{"formula": "Sc4Ti2Zn7", "sg": "R3m", "xc": "r2SCAN meta-GGA", "remark": "another spin order may be lower", "magnetic moment [μB/formula unit]": 5.09}
{"formula": "SrSnAs", "sg": "P4/nmm", "xc": "r2SCAN meta-GGA", "magnetic moment per formula unit [μB]": 0.00}
{"formula": "Co7Cu", "sg": "Fm-3m", "xc": "PBEsol+SOC", "remark": "another spin order may be lower", "magnetic moment [μB per formula unit]": 11.30}
{"formula": "CuFeSe2", "sg": "P-42m", "xc": "r2SCAN meta-GGA", "net magnetic moment [μB per formula unit]": 0.00}